Computed values

With HISS, we obtain for the (100) surface of KCd2F5 [Immm] (7.0 Å film) a surface electron affinity of 2.67 eV.

Calculations on La2Rh4PtSn3 [#115] with r²SCAN yield a plasma frequency of 3.16 eV, a rms Fermi velocity of 3.71 ×10⁵ m/s, a resistivity times mean free path of 19.4 ×10⁻¹⁶ Ω m², a lowest plasma frequency of 1.96 eV, a highest plasma frequency of 3.62 eV and a resistivity times mean free path along best axis of 15.5 ×10⁻¹⁶ Ω m².

Calculations on Ce3Au3Bi4 [#220] with r²SCAN+rVV10 yield a net magnetic moment of 0.00 μB per atom.

Calculations on Zn3Al [#12] ((010) biaxial strain, ε = +2%) with HISS (remark: without LO-TO splitting) yield a highest zone-center phonon frequency of 261 cm⁻¹.

With r²SCAN, we obtain for the 193Ir Mössbauer spectrum of Ba3ZnIr2O9 [P63/mmc] an isomer shift against Ir metal (Ir) of -0.09 mm/s.

With HSE06, we obtain for Li on Mg's site in MgCdTe2 [R3m] a transition level above valence band (0/-1) of 0.11 eV and a transition level below conduction band (0/-1) of 2.11 eV.

Calculations on CaH2Te2 [#164] with HSE06+BSE yield a binding energy of the lowest direct exciton of 0.511 eV and a refractive index at 589 nm with excitons of 2.430.

Calculations on TaRuCu2 [#139] with r²SCAN yield a states at the Fermi level of 0.41 per eV per atom.

With r²SCAN, we obtain for ScGaO3 [P63cm] a lattice thermal conductivity in its best direction at 300 K by the Boltzmann equation in r2SCAN of 13.40 W/(m K).

With r²SCAN, we obtain for Mg4TeSe3 [#221] ((111) biaxial strain, ε = +1%) an energy relative to the unstrained cell of 1.796 meV/atom and a mean in-plane stress, positive in tension of 1.285 GPa.

Calculations on Cr2UO6 [P-31m] (at 300 K) with r²SCAN+U yield a lattice thermal conductivity of 25 W/(m K), an isotopically pure lattice thermal conductivity of 25 W/(m K), a lattice thermal conductivity in 100 nm grains of 13 W/(m K), a lattice thermal diffusivity of 9.0 mm²/s, an isochoric heat capacity of 2.81 MJ/(m³ K) and a heat capacity weighted anharmonic linewidth percent of frequency of 0.67.

Calculations on S on Zn's site in Zn8Se7S [F-43m] (site 16e at 0.62 0.62 0.62) with r²SCAN with HSE06 band edges (remark: further charges may be stable) yield a unpaired electrons (charge +1) of 1, a unpaired electrons (charge 0) of 0.00, a unpaired electrons (charge -1) of 1 and a unpaired electrons (charge -2) of 0.00.

Calculations on the random-alloy phase of SrZnAsxSb1−xF (x = 0.733) [#129] with r²SCAN yield a mixing energy of 6.7 meV/atom, an interaction parameter of 0.138 eV per shared site, a density of 5.42 g/cm³ and a volume above Vegard's law of 0.2 %.

Calculations on Si3(BO3)4 [#220] with r²SCAN yield a formation energy of -2.74 eV per atom.

With r²SCAN, we obtain for Lu3(SeO3)4F [P63] an elastic constant (C11) of 84.5 GPa, an elastic constant (C12) of 41.1 GPa, an elastic constant (C13) of 25.1 GPa, an elastic constant (C33) of 116 GPa and an elastic constant (C44) of 29.9 GPa.

Calculations on N on the S site (NS) in Sr4Se3S [#166] with r²SCAN+rVV10 with HSE06 band edges yield a transition level above valence band (0/-1) of 1.45 eV and a transition level below conduction band (0/-1) of 1.64 eV.